Computed values

| formula | symmetry | method | remark | result |
|---|---|---|---|---|
| Ta₃Ti₂C₅ | C2/m | PET-OMat-S (machine-learned potential) | - | unit cell volume (Z = 2) 217.0 Å³; volume per atom 10.85 Å³ |
| magnesium chromate (MgCrO₄) | I4̄ | r²SCAN0 | - | cell volume 269.2 Å³; number of atoms in the cell 12 |
| SrZrSb | P4/nmm | r²SCAN+rVV10 | - | unit cell volume 174.6 Å³; number of formula units Z 2 |
| dicalcium silicate (Ca₂SiO₄) | Pna2₁ | r2SCAN | - | unit cell volume (Z = 4) 361.5 Å³; volume per atom 12.91 Å³ |
| ThNiSn | F-43m | SevenNet-l3i5 (machine-learned potential) | - | unit cell volume 283.7 Å³; number of formula units Z 4 |
| RbTlTe | R3m | PBEsol | - | conventional cell volume (hexagonal axes) 374.4 Å³; number of formula units Z 3 |
| Zr₄C₂PCl₂ | P6₃/mmc | PBEsol | - | cell volume (18 atoms) 311.0 Å³ |
| ZrWN₂ | P6̄ | r2SCAN | - | unit-cell volume 141.2 Å³; number of formula units Z 3 |
| Ra₂ZnF₆ | Fm3̄m | r2SCAN | - | volume of the unit cell (36 atoms) 576.4 Å³ |
| InAlSbAs | Pmm2 | PET-MAD-S 1.6 (machine-learned potential) | - | unit cell volume 114.8 Å³; number of atoms in the cell 4 |
| TaV₃O₆ | R3 | r²SCAN+U | - | conventional cell volume (hexagonal axes, Z = 3) 324.6 Å³; volume per atom 10.82 Å³ |
| BeZnP₄ | C222₁ | r²SCANh | - | cell volume (Z = 8) 863.5 Å³ |
| V₄I₃Br₅ | Cm | MACE-MPA-0+D3(BJ) (machine-learned potential) | not the ground state | volume of the unit cell 688.6 Å³; number of formula units Z 2 |
| TiNbAu | P3̄m1 | vdW-DF-cx | - | unit cell volume (6 atoms) 100.0 Å³ |
| LaNiO₂(O₂) | P1̄ | r²SCAN+U | - | volume of the unit cell 77.34 Å³; number of formula units Z 1; volume per atom 12.89 Å³ |
| GeSbTe₃ | R3̄ | r²SCAN+rVV10 | - | cell volume (hexagonal axes) 981.3 Å³; number of atoms in the cell 30 |
| Pb₅HgSe₄Te₂ | P6̄m2 | SevenNet-0 (machine-learned potential) | - | cell volume (12 atoms) 463.7 Å³; volume per atom 38.64 Å³ |
| C₁₄H₈S₂ | P2₁/c | rVV10 | - | conventional cell volume (Z = 4) 1034 Å³ |
| TlGdP₄O₁₂ | C2/c | r2SCAN | - | conventional cell volume 976.3 Å³; number of formula units Z 4 |
| Sc₂ZnSe | Cmcm | r2SCAN | - | cell volume (16 atoms) 317.6 Å³ |
| SrMnNiGe2 | I-4m2 | r2SCAN | - | cell volume (Z = 2) 187.8 Å³; volume per atom 18.78 Å³ |
| Ga₂SeS₂ | Cm | PBEsol | - | cell volume V (Z = 4) 490.0 Å³ |
| L12 ScPt3 | Pm-3m | PBE | - | unit cell volume 64.18 Å³; number of atoms in the cell 4 |
| Ag₂InAs | P4/nmm | r²SCAN+rVV10 | - | unit cell volume 159.5 Å³; number of atoms in the cell 8 |
| ZrSn₃C₄ | P4̄3m | SevenNet-0 (machine-learned potential) | - | volume of the unit cell (Z = 1) 131.8 Å³ |
| Ni₂AgAl₃ | P3m1 | EAM (force field) | doubtful: it relaxed to a cell whose proportions differ from the given one's by over 8% | unit-cell volume 90.14 Å³; number of atoms in the cell 6 |
| Na₃Cr₃TaSe₈ | R3̄m | r2SCAN | - | unit cell volume (hexagonal axes, Z = 3) 1001 Å³; volume per atom 22.24 Å³ |
| Sn2SeTe | Pmn21 | r²SCAN+rVV10 | - | volume of the unit cell (8 atoms) 238.9 Å³ |
| Zn₆O₄SeS | P3̄m1 | SevenNet-0 (machine-learned potential) | - | volume of the conventional unit cell 147.5 Å³; number of formula units Z 1 |
| CuAu₃I₄ | P4̄3m | PBEsol | - | cell volume (8 atoms) 245.8 Å³ |
| Ba2Ag2AsP | P-6m2 | r²SCAN+rVV10 | - | unit-cell volume 159.1 Å³; number of formula units Z 1 |
| Y₂Zr₅O₁₀N₂ | P1̄ | r2SCAN | - | unit cell volume 241.5 Å³; number of atoms in the cell 19 |